{"compound": "Cs2NaYbI6", "space_group": "Fm-3m", "method": "GGA-PBEsol", "effective mass of electrons [m₀]": 0.84}
{"compound": "POCl3", "space_group": "Pmn2_1", "method": "PBEsol+D3(BJ)", "effective mass of electrons [m₀]": 1.80}
{"compound": "K6OBr2Cl2", "space_group": "C2/m", "method": "r²SCAN+rVV10", "effective mass of electrons [m₀]": 0.58}
{"compound": "rhombohedral NaN3", "method": "r²SCAN", "effective mass of electrons [m₀]": 1.60}